When trigonal Mn₄Fe₂Ga₃ (P3̄m1, no. 164) is calculated with r²SCAN, the saturation magnetisation μ_0M_s is 1.80 T and the spin polarisation at the Fermi level is -35 %.
We ran r²SCAN on cubic ZrMnNi₄ (F4̄3m, no. 216) and found that its saturation magnetisation μ_0M_s is 0.78 T and its spin polarisation at the Fermi level is -44 %.
We ran r²SCAN on LiAg2CuCl6 (P1) and found that its saturation magnetisation μ_0M_s is 0.00 T and its spin polarisation at the Fermi level is -3 %.
We ran r2SCAN+rVV10 on triclinic C₃₀H₂₆Co₃O₁₆ (P1̄, no. 2) and found that its saturation magnetisation μ_0M_s is 0.046 T.
When orthorhombic manganese uranate (Imma, no. 74) is calculated with r2SCAN+U, the saturation magnetisation μ_0M_s is 0.74 T.
When cubic Sr₁₇Ca₁₂ (I4̄3m, no. 217) is calculated with r²SCAN, the saturation magnetisation μ_0M_s is 0.006 T.
When CuCoCrO4 (P4122) is calculated with r2SCAN+U, the saturation magnetisation μ_0M_s is 0.65 T.
When monoclinic La₃VO₅(OH)₃ (P2₁/m, no. 11) is calculated with r2SCAN+U, the saturation magnetisation μ_0M_s is 0.062 T.
When triclinic Sr₅Pa₅O₁₈ (P1̄, no. 2) is calculated with r²SCAN, the saturation magnetisation μ_0M_s is 0.026 T and the spin polarisation at the Fermi level is -71 %.
When rhombohedral La₃Ni₂Pt₇ (R3̄m, no. 166) is calculated with r²SCAN, the saturation magnetisation μ_0M_s is 0.072 T and the spin polarisation at the Fermi level is -8 %.
When trigonal KCeCoF₆ (P3̄1c, no. 163) is calculated with r2SCAN+U, the saturation magnetisation μ_0M_s is 0.29 T.
When LiMnH3 (Pmmn) is calculated with r²SCAN, the saturation magnetisation μ_0M_s is 0.98 T and the spin polarisation at the Fermi level is -76 %.